SrLaTi2O6 (space group I-42m) by r2SCAN+U => mean net atomic charge of Sr from Bader analysis 1.61 e, mean net atomic charge of La from Bader analysis 2.14 e, mean net atomic charge of Ti from Bader analysis 2.22 e, mean net atomic charge of O from Bader analysis -1.37 e
BiAuTe2 (space group R-3m) by r2SCAN+rVV10 => mean net atomic charge of Bi from Bader analysis 0.86 e, mean net atomic charge of Au from Bader analysis -0.14 e, mean net atomic charge of Te from Bader analysis -0.36 e
K3In2As3 (space group Cmce) by r2SCAN+rVV10 => mean net atomic charge of K from Bader analysis 0.77 e, mean net atomic charge of In from Bader analysis 0.66 e, mean net atomic charge of As from Bader analysis -1.21 e
La2Y3Se4 (space group Immm) by r2SCAN+rVV10 => mean net atomic charge of La from Bader analysis 1.10 e, mean net atomic charge of Y from Bader analysis 1.43 e, mean net atomic charge of Se from Bader analysis -1.63 e
K2NbI2Br4 (space group C2/m) by r2SCAN+rVV10 => mean net atomic charge of K from Bader analysis 0.87 e, mean net atomic charge of Nb from Bader analysis 1.87 e, mean net atomic charge of I from Bader analysis -0.56 e, mean net atomic charge of Br from Bader analysis -0.62 e
C3H3MnNaO6 (space group P213) by r2SCAN+U+rVV10 => mean net atomic charge of Na from Bader analysis 0.89 e, mean net atomic charge of Mn from Bader analysis 1.61 e, mean net atomic charge of H from Bader analysis 0.05 e, mean net atomic charge of C from Bader analysis 1.73 e, mean net atomic charge of O from Bader analysis -1.31 e
SnAtCl (space group Pnma) by r2SCAN+rVV10 => mean net atomic charge of Sn from Bader analysis 1.09 e, mean net atomic charge of At from Bader analysis -0.39 e, mean net atomic charge of Cl from Bader analysis -0.70 e
Mg(BF4)3 (space group P63/m) by r2SCAN+rVV10 => mean net atomic charge of Mg from Bader analysis 1.83 e, mean net atomic charge of B from Bader analysis 2.52 e, mean net atomic charge of F from Bader analysis -0.78 e
Zn3Mn2Ta6O20 (space group P1) by r2SCAN+U => mean net atomic charge of Zn from Bader analysis 1.39 e, mean net atomic charge of Mn from Bader analysis 1.58 e, mean net atomic charge of Ta from Bader analysis 3.03 e, mean net atomic charge of O from Bader analysis -1.28 e
Rb2BiCo3F12 (space group C2/m) by r2SCAN+U => mean net atomic charge of Rb from Bader analysis 0.94 e, mean net atomic charge of Bi from Bader analysis 2.25 e, mean net atomic charge of Co from Bader analysis 1.70 e, mean net atomic charge of F from Bader analysis -0.77 e
AgCdCr4Se8 (space group F-43m) by r2SCAN => mean net atomic charge of Ag from Bader analysis 0.36 e, mean net atomic charge of Cd from Bader analysis 0.81 e, mean net atomic charge of Cr from Bader analysis 1.26 e, mean net atomic charge of Se from Bader analysis -0.78 e
LaNiCu2 (space group R3m) by r2SCAN => mean net atomic charge of La from Bader analysis 1.40 e, mean net atomic charge of Ni from Bader analysis -0.59 e, mean net atomic charge of Cu from Bader analysis -0.41 e